Computed values

Ce2OsPt3Si4 [P-4m2, tetragonal]
functional: HSE06
max abs(m) in Ce atomic spheres: 0.97 μB